First-principles data

| Crystal | Symmetry | Functional | Result |
|---|---|---|---|
| dinickel silicide (Ni<sub>2</sub>Si) | P-62m | AM05 | cell volume 95.61 Å³; number of formula units Z 3 |
| TaRuRhGa | I-4m2 | r2SCAN | cell volume 117.4 Å³; number of formula units Z 2; volume per atom 14.67 Å³ |
| A15 trichromium silicide | - | HSE06 | cell volume 88.05 Å³; number of formula units Z 2 |
| HfZrSe<sub>3</sub>Te | C2/m | r2SCAN+D3(BJ) | cell volume 652.3 Å³; number of formula units Z 4 |
| WNb<sub>3</sub>Se<sub>7</sub>Te | P3m1 | PBE+D3(BJ) | cell volume 257.2 Å³; number of formula units Z 1; volume per atom 21.43 Å³ |
| CsRbNaYCl<sub>6</sub> | F-43m | LDA | cell volume 1091 Å³; number of formula units Z 4 |
| MnAgAu<sub>2</sub>S<sub>4</sub> | I-42m | MACE-MPA-0 (machine-learned potential) | cell volume (16 atoms) 347.8 Å³ |
| La<sub>2</sub>PtAu<sub>3</sub>Ga<sub>4</sub> | P-4m2 | r2SCAN | cell volume 205.1 Å³; number of formula units Z 1; volume per atom 20.51 Å³ |
| MgGa2SnAs4 | I-42m | HSE06 | cell volume 403.4 Å³; number of formula units Z 2 |
| Zr2Fe | I4/mcm | r2SCAN | cell volume 228.1 Å³; number of atoms in the cell 12 |
| Bi<sub>6</sub>S<sub>2</sub>Te<sub>7</sub> | C2/m | MACE-MPA-0+D3(BJ) (machine-learned potential) | cell volume (30 atoms) 964.6 Å³ |
| Y<sub>3</sub>Ge<sub>2</sub> | P4/mbm | r2SCAN | cell volume 245.1 Å³; number of atoms in the cell 10 |
| Ca<sub>5</sub>Ga<sub>2</sub>N<sub>4</sub> | Cmce | r2SCAN | cell volume (44 atoms) 767.4 Å³; volume per atom 17.44 Å³ |
| Pt3Cu | Cmmm | r2SCAN | cell volume (8 atoms) 115.8 Å³ |
| CuMgZnAlTe<sub>4</sub> | I-4 | MACE-MPA-0 (machine-learned potential) | cell volume 484.0 Å³; number of formula units Z 2 |
| Ni<sub>3</sub>Fe | Pmmn | EAM (force field) | cell volume 84.37 Å³; number of atoms in the cell 8 |